Within DFT (r2SCAN), CNbTi (R3m, No. 160) is found to have an ab-plane ρ × λ of 11.73 10⁻¹⁶ Ω m² and a ρ0λ along c of 8.242 10⁻¹⁶ Ω m².
WVC2 (P-4m2) was studied in DFT (r2SCAN), where its ab-plane ρ × λ equals 9.399 10⁻¹⁶ Ω m² and its ρ0λ along c equals 9.471 10⁻¹⁶ Ω m².
white tin (Sn) was studied in DFT (LDA), where its ab-plane ρ × λ equals 7.766 10⁻¹⁶ Ω m² and its ρ0λ along c equals 9.283 10⁻¹⁶ Ω m².
Within DFT (PBEsol), α-Zr (P63/mmc) is found to have an ab-plane ρ × λ of 14.99 10⁻¹⁶ Ω m² and a ρ0λ along c of 9.366 10⁻¹⁶ Ω m².